First-principles data

double perovskite bismuth iron chromium oxide by r²SCAN+U => unit-cell volume (hexagonal axes, 30 atoms) 367.8 Å³
ordered Cd0.75Hg0.25O in Pmn21, orthorhombic by r²SCAN+D3(BJ)-ATM => unit-cell volume 262.7 Å³, number of atoms in the cell 16, volume per atom 16.42 Å³